{"formula": "ScTiN2", "sg": "P4/mmm, #123", "xc": "r2SCAN", "net moment [μB/formula unit]": 0.00}
{"formula": "Ta4CN4", "sg": "I4/m, #87", "xc": "r2SCAN", "total magnetic moment [μB/formula unit]": 0.00}
{"formula": "TlAgPu2Br8", "sg": "P2/m, #10", "xc": "r2SCAN+rVV10", "magnetic moment [μB/formula unit]": 0.00}
{"formula": "CuCo3", "sg": "P4/mmm, #123", "xc": "PBEsol", "remark": "another spin order may be lower", "net magnetic moment [μB/formula unit]": 4.66}
{"formula": "Mn(OH)3", "sg": "P1, #1", "xc": "r2SCAN+U+rVV10", "magnetic moment per formula unit [μB]": 0.00}
{"formula": "PtPdNi2", "sg": "R3m, #160", "xc": "PBE", "remark": "another spin order may be lower", "total spin moment [μB/formula unit]": 2.00}
{"formula": "IrPd11Au4Sn13Sb3", "sg": "P3m1, #156", "xc": "LDA", "total spin moment [μB/formula unit]": 0.00}
{"formula": "SrLaAlTiO6", "sg": "F-43m, #216", "xc": "HSE06", "net magnetic moment [μB/formula unit]": 0.00}
{"formula": "SrLaAlGeO6", "sg": "F-43m, #216", "xc": "r2SCAN", "magnetic moment per formula unit [μB]": 0.00}
{"formula": "AlMo31O48", "sg": "R3", "xc": "r2SCAN+U", "net magnetisation [μB per formula unit]": 3.00}
{"formula": "RaAm2Si2S8", "sg": "Cc, #9", "xc": "r2SCAN+rVV10", "total magnetic moment [μB/formula unit]": 12.00}
{"formula": "LuOsB4", "sg": "Pbam", "xc": "r2SCAN", "magnetic moment per formula unit [μB]": 0.00}
{"formula": "HoPdSb", "sg": "F-43m, #216", "xc": "r2SCAN", "remark": "4f moments left out", "magnetic moment per formula unit [μB]": 0.00}
{"formula": "CsMn2SbBr2", "sg": "P-1, #2", "xc": "r2SCAN", "magnetic moment per formula unit [μB]": 0.00}
{"formula": "La12AlGe5", "sg": "Immm, #71", "xc": "r2SCAN", "magnetic moment per formula unit [μB]": 0.68}
{"formula": "NaGaH4", "sg": "Cmcm, #63", "xc": "PBE", "net moment [μB/formula unit]": 0.00}
{"formula": "Ho5Tl4", "sg": "P63/mcm, #193", "xc": "r2SCAN+rVV10", "remark": "4f moments left out", "magnetic moment [μB per formula unit]": 0.00}
{"formula": "CoIr4", "sg": "I4/m", "xc": "r2SCAN", "remark": "the magnetic order is undecided", "total spin moment [μB/formula unit]": 0.00}
{"formula": "Bi3VTaO9", "sg": "P21, #4", "xc": "r2SCAN", "remark": "another spin order may be lower", "magnetic moment [μB/formula unit]": 1.01}
{"formula": "FeMoS4Cl", "sg": "P4/nmm, #129", "xc": "vdW-DF2", "magnetic moment per formula unit [μB]": 0.00}
{"formula": "Sb3TeS6", "sg": "P21/m, #11", "xc": "r2SCAN+rVV10", "magnetic moment [μB per formula unit]": 0.00}
{"formula": "MgNiO3", "sg": "R-3", "xc": "r2SCAN+U", "magnetic moment [μB per formula unit]": 0.00}
{"formula": "GdPd2P2", "sg": "I4/mmm", "xc": "PBE", "remark": "other calculations of this phase find no net moment", "total spin moment [μB per formula unit]": 6.93}
{"formula": "Cs2NiAuO4", "sg": "Fdd2", "xc": "r2SCAN+U+rVV10", "M_tot per f.u. [Bohr magnetons]": 0.00}
{"formula": "Li4Ni3F12", "sg": "R-3, #148", "xc": "r2SCAN+U", "remark": "the magnetic order is undecided", "M_tot per f.u. [Bohr magnetons]": 4.00}
{"formula": "PbInCl3", "sg": "R3c, #161", "xc": "r2SCAN+rVV10", "magnetic moment [μB/formula unit]": 0.00}
{"formula": "Gd2SbO2", "sg": "I4/mmm, #139", "xc": "optB88-vdW+U", "remark": "other calculations of this phase find no net moment", "magnetic moment [μB per formula unit]": 14.01}
{"formula": "FeNiPtCu", "sg": "I-4m2, #119", "xc": "r2SCAN", "net magnetic moment [μB/formula unit]": 4.2}
{"formula": "SrCa2Rh", "sg": "Cmcm", "xc": "r2SCAN", "net moment per formula unit [μB]": 0.00}
{"formula": "AlCoCuNi", "sg": "Pmmm, #47", "xc": "WC", "remark": "another spin order may be lower", "magnetic moment per formula unit [μB]": 0.71}
{"formula": "RbSnF3", "sg": "Pmn21, #31", "xc": "rev-vdW-DF2", "magnetic moment [μB per formula unit]": 0.00}
{"formula": "Mn2Fe4CoNi", "sg": "P4mm", "xc": "PBEsol", "remark": "another spin order may be lower", "net magnetic moment [μB per formula unit]": 15.48}